Calculated properties

| Compound | Space group | Functional | Volume of the conventional unit cell [Å³] | Number of atoms in the cell | Volume per atom [Å³] |
|---|---|---|---|---|---|
| hexagonal Na3Ba3SbBi2 | P-62m | MACE-MPA-0 (machine-learned potential) | 335.0 | 9 | 37.22 |